DFT results

| Crystal | Space group | Functional | Tensile strain at the peak stress [%] | Ideal tensile strength along c [GPa] |
|---|---|---|---|---|
| SrCu2Ga | R-3m | r2SCAN | 20 | 9.99 |